MgV4O20P4 (P-1, #2) by r2SCAN+U → K0 107 GPa
CaLaO(BO3) (Pnma) by r2SCAN → K0 101 GPa
Sr3Lu2O5Te (P4/mmm) by r2SCAN → K0 81 GPa
CsCdAl2As3 (Ama2) by r2SCAN → K0 52 GPa
Al3Ga2La (C2/m, #12) by r2SCAN → K0 74 GPa
YPt3Ge (P4mm) by HSE06 → K0 136 GPa
Zn3Au2Ca (P6/mmm, #191) by r2SCAN → K0 91 GPa
Sr2Pt2Cu (Immm) by r2SCAN → K0 77 GPa
MoWCa2O8 (I-4, #82) by r2SCAN → K0 84 GPa
NiZrSi3 (Cmmm, #65) by r2SCAN → K0 157 GPa
ordered Ba0.25Sr0.75Cu (P3m1, #156) by r2SCAN+rVV10 → K0 24 GPa
RbK2(CO3)F (C2) by r2SCAN → K0 32 GPa
MoFeLiO4Cl (P21/m, #11) by r2SCAN+U → K0 58 GPa
PdIrRhNi (P4mm, #99) by r2SCAN → K0 244 GPa
SrAuP (I-4m2) by PET-OMat-S (machine-learned potential) → K0 62 GPa
TiTa2Pd (P4mm) by r2SCAN → K0 184 GPa
GaNbTiC (P63mc, #186) by r2SCAN → K0 173 GPa
Ga2MgBa2As4 (C2/m, #12) by r2SCAN+rVV10 → K0 49 GPa
Ba8Zn7TcC8O24F16 (Pm, #6) by r2SCAN → K0 70 GPa
Sn2Sc2Y2C (I4/mmm, #139) by r2SCAN → K0 80 GPa
ScNi9Sb2 (P4/mmm) by r2SCAN → K0 180 GPa
ScY2La3Te6 (C2/m, #12) by r2SCAN+rVV10 → K0 64 GPa
LuLaO3 (Cm, #8) by r2SCAN → K0 146 GPa
CuSn2As3 (Cc) by r2SCAN+rVV10 → K0 66 GPa
Ni3Cu (Pmm2) by r2SCAN → K0 201 GPa
BeZnTe2 (I-42d, #122) by r2SCAN+rVV10 → K0 56 GPa
ordered Mg0.75Hg0.25S (Pmn21, #31) by r2SCAN → K0 59 GPa
PtRuMoTa (Pmmm, #47) by r2SCAN → K0 284 GPa
ordered Hf0.5Ti1.5N (P4mm, #99) by PET-OMat-S (machine-learned potential) → K0 172 GPa
Pt6CoFe (R-3m, #166), (2,2) superlattice by PBEsol → K0 259 GPa
SrBaKRbBr6 (R3, #146) by PET-OMAD-S+D3(BJ) (machine-learned potential) → K0 19 GPa
In2Mg2Te5 (P-3m1, #164) by r2SCAN+rVV10 → K0 30 GPa